Computed values

Formula & Symmetry & System & Method & Remark & Result \\
\hline
FeB-type TiSi & Pnma & (110) surface & r2SCAN & - & specific surface energy 1.91 J/m² \\
hexagonal SnRhPr & P-62m & - & r2SCAN & - & free-carrier plasma frequency 2.85 eV; root mean square (RMS) electron velocity on the Fermi surface 2.96 ×10⁵ m/s; ρ0λ product 20.3 ×10⁻¹⁶ Ω m²; plasma frequency along the direction where it is lowest 2.62 eV; largest principal plasma frequency 3.27 eV; best-axis ρλ 15.3 ×10⁻¹⁶ Ω m² \\
monoclinic CsPbC2O6 & C2/c & - & r2SCAN & - & DOS at the Fermi level 0.24 per eV per atom \\
monoclinic Sr6PS2Br3 & C2/m & - & r2SCAN+rVV10 & - & main component Vzz of the EFG tensor at P 1.03 ×10²¹ V/m²; asymmetry parameter η of the P EFG tensor 0.02; main component Vzz of the EFG tensor at S 1.20 ×10²¹ V/m²; asymmetry parameter η of the S EFG tensor 0.03; abs(CQ) for S 2.01 MHz; highest zero-field quadrupole resonance frequency of the S nuclei 1.00 MHz \\
tetragonal FeLaGe3 & I4mm & - & r2SCAN & - & a-axis CTE at 300 K 16.0 ×10⁻⁶ K⁻¹; thermal expansion coefficient along the b axis at 300 K 16.0 ×10⁻⁶ K⁻¹; αc(300 K) 9.6 ×10⁻⁶ K⁻¹ \\
orthorhombic In2CdSiAs2P2 & Fmm2 & - & HSE06 & - & computed bandgap energy 1.47 eV \\
rhombohedral ordered Cd0.5Hg0.5S0.5Te0.5 & R3m & - & HISS & doubtful: the gap is so narrow that the bands may be inverted & direction-averaged hole mass mh (harmonic mean) 0.128 m_e \\
trigonal InPd3Ti2 & P-3m1 & - & r2SCAN & - & mean imaginary part of the interband dielectric function from 800 to 2500 nm 39 \\
rhombohedral NpLaLi2O6 & R-3 & - & r2SCAN & - & distance to the convex hull 50 meV atom⁻¹; cohesive energy 5.70 eV per atom; calculated density 5.96 g cm⁻³; formation energy E_f calculated with spin–orbit coupling (SOC) -2.897 eV per atom \\
orthorhombic TlGeON & Pca2_1 & - & r2SCAN+rVV10 & - & occupation n_4p per Ge atom 1.1; occupied Ge 4p band centre relative to the VBM -4.43 eV; occupation n_2p per O atom 4.9; occupied O 2p band centre relative to the VBM -2.19 eV; occupation n_2p per N atom 4.3; occupied N 2p band centre relative to the VBM -3.45 eV \\
triclinic C18H26MgN8O10S2 & P-1 & - & HSE06 & - & computed bandgap energy 4.44 eV \\
orthorhombic CrGaNa2F8 & Cmmm & - & r2SCAN+U & - & electron effective mass along c 2.1 m_e \\